AlFeLa (space group C2/m) by r²SCAN -> La 5d partial density of states at the Fermi level per eV per La atom 0.43, La 4f partial density of states at the Fermi level per eV per La atom 0.052, Fe 3d partial density of states at the Fermi level per eV per Fe atom 0.33, Al 3p partial density of states at the Fermi level per eV per Al atom 0.25
TiGa2 (space group I41/amd) by r²SCAN -> Ti 3d partial density of states at the Fermi level per eV per Ti atom 0.68, Ga 4s partial density of states at the Fermi level per eV per Ga atom 0.018, Ga 4p partial density of states at the Fermi level per eV per Ga atom 0.093